Calculated properties

We ran PBEsol on TiO2-II (space group Pbcn) and found that its conventional cell volume (12 atoms) is 122.0 Å³. When Ba$_{2}$Ag$_{3}$ZnSb$_{4}$ (space group P$\bar{4}$m2, no. 115) is calculated with r2SCAN+rVV10, the conventional cell volume is 266.7 Å³ and the number of formula units Z is 1. When Ca$_{3}$Zn$_{9}$In$_{2}$Ga (space group Fmm2, no. 42) is calculated with SevenNet-0 (machine-learned potential), the conventional cell volume is 1239 Å³ and the number of formula units Z is 4. We ran PBEsol on SrCaSn$_{2}$Te$_{2}$S$_{2}$ (space group P2/m, no. 10) and found that its conventional cell volume is 233.0 Å³ and its number of atoms in the cell is 8. When Al$_{2}$Ge$_{3}$N$_{4}$ (space group P1, no. 1) is calculated with r²SCAN, the conventional cell volume is 954.0 Å³, the number of formula units Z is 8 and the volume per atom is 13.25 Å³. We ran SevenNet-0 (machine-learned potential) on CdZn$_{3}$STe$_{3}$ (space group Pmm2, no. 25) and found that its conventional cell volume (8 atoms) is 229.0 Å³. When ZrRuTe (space group F-43m) is calculated with r²SCAN, the conventional cell volume (12 atoms) is 250.8 Å³. When quartz-type beryllium fluoride (space group P3$_{1}$21, no. 152) is calculated with PBE, the conventional cell volume is 107.7 Å³ and the number of formula units Z is 3. We ran r²SCAN on Sr2GaCmO5 (space group Fmmm) and found that its conventional cell volume (72 atoms) is 1020 Å³. We ran r²SCAN on Ca2AlSi (space group Amm2) and found that its conventional cell volume (Z = 2) is 208.1 Å³ and its volume per atom is 26.02 Å³. When SrGeF (space group R-3m) is calculated with r²SCAN, the conventional cell volume (hexagonal axes) is 375.2 Å³ and the number of formula units Z is 6. When Li3BaReN3 (space group R-3) is calculated with r²SCAN, the conventional cell volume (hexagonal axes) is 616.3 Å³, the number of atoms in the cell is 48 and the volume per atom is 12.84 Å³. When Pb$_{2}$NiF$_{6}$ (space group Cmce, no. 64) is calculated with PBE+U, the conventional cell volume is 584.6 Å³, the number of atoms in the cell is 36 and the volume per atom is 16.24 Å³. When Ca$_{2}$VN$_{3}$ (space group C2/c, no. 15) is calculated with PBEsol, the conventional cell volume is 657.3 Å³ and the number of formula units Z is 8. We ran optB86b-vdW on WI$_{2}$F$_{6}$ (space group Cmmm, no. 65) and found that its conventional cell volume is 372.8 Å³, its number of atoms in the cell is 18 and its volume per atom is 20.71 Å³. When rock-salt GeSe (space group Fm-3m) is calculated with SevenNet-l3i5 (machine-learned potential), the conventional cell volume (Z = 4) is 183.7 Å³. When Li2PbNpCl8 (space group P-1) is calculated with r2SCAN+U, the conventional cell volume is 343.3 Å³ and the number of atoms in the cell is 12. When RuPt (space group P$\bar{6}$m2, no. 187) is calculated with r²SCAN, the conventional cell volume (Z = 1) is 28.94 Å³. When CsVF$_{3}$ (space group P6$_{3}$mc, no. 186) is calculated with r2SCAN+U, the conventional cell volume (60 atoms) is 1004 Å³. When Zr$_{4}$MgGeC$_{2}$ (space group P$\bar{6}$m2, no. 187) is calculated with PET-MAD-S 1.6 (machine-learned potential), the conventional cell volume is 142.7 Å³ and the number of atoms in the cell is 8. When Pb4SnS4Se (space group Imm2) is calculated with PBEsol, the conventional cell volume (20 atoms) is 516.5 Å³. We ran MACE-MPA-0 (machine-learned potential) on CsYIn2Br6 (space group R3) and found that its conventional cell volume (hexagonal axes) is 1328 Å³, its number of formula units Z is 3 and its volume per atom is 44.27 Å³. When AuZnAl4 (space group I41/amd) is calculated with LDA, the conventional cell volume (24 atoms) is 412.1 Å³. When Ca$_{2}$LuRuO$_{6}$ (space group P4$_{2}$/n, no. 86) is calculated with r²SCAN, the conventional cell volume (Z = 4) is 503.2 Å³.